Simulation summary

Formula & Space group & Method & Result \\
\hline
A-type Lu₂O₃ & - & DFT-PBEsol & conventional cell volume 64.85 Å³; number of formula units Z 1 \\
Ca6Ag6SbAsP4 & P-6 & r2SCAN+D3(BJ) & volume of the conventional unit cell 369.3 Å³; number of formula units Z 1 \\
ThY₇B₁₆ & P6/mmm, No. 191 & DFT (r2SCAN) & cell volume 296.9 Å³; number of atoms in the cell 24 \\
Rb4TlF5 & I4 & PET-MAD-S 1.6 (machine-learned potential) & unit cell volume 441.7 Å³; number of formula units Z 2 \\
Ca₄TeSF₄ & C2/m, No. 12 & DFT (LDA) & unit cell volume (Z = 2) 356.8 Å³ \\
Ga₇Ti & Fm3̄m, No. 225 & OFR2 & cell volume V 524.0 Å³; number of formula units Z 4 \\
ordered GeS₀.₅Se₀.₅ & R3̄m, No. 166 & DFT (r2SCAN) & unit-cell volume (hexagonal axes, 12 atoms) 250.4 Å³ \\
BiF₃ & Cmcm, No. 63 & optB88-vdW & cell volume V 219.7 Å³; number of atoms in the cell 16 \\